{"formula": "Ag2CdSnSe3S", "sg": "Cm", "xc": "r²SCAN", "cell volume V [Å³]": 433.6, "number of atoms in the cell": 16, "volume per atom [Å³]": 27.10}
{"formula": "AuAg", "sg": "P21/m", "xc": "optPBE-vdW", "cell volume V (4 atoms) [Å³]": 72.60}
{"formula": "CsAu", "sg": "Cmcm", "xc": "r2SCAN+rVV10", "cell volume V (Z = 4) [Å³]": 305.4, "volume per atom [Å³]": 38.18}
{"formula": "ThCl4", "sg": "I41/a", "xc": "r2SCAN+rVV10", "cell volume V (20 atoms) [Å³]": 527.8, "volume per atom [Å³]": 26.39}
{"formula": "NaMgP", "sg": "P4/nmm", "xc": "r²SCAN", "cell volume V [Å³]": 127.7, "number of formula units Z": 2}
{"formula": "Mg2ZnSe2Te", "sg": "I-4m2", "xc": "SevenNet-0 (machine-learned potential)", "cell volume V (Z = 2) [Å³]": 335.8}
{"formula": "BaGaN", "sg": "P4/nmm", "xc": "r²SCAN", "cell volume V (Z = 2) [Å³]": 132.5, "volume per atom [Å³]": 22.08}
{"formula": "Sc2MgIn5", "sg": "Pbam", "xc": "r²SCAN", "cell volume V [Å³]": 354.2, "number of formula units Z": 2}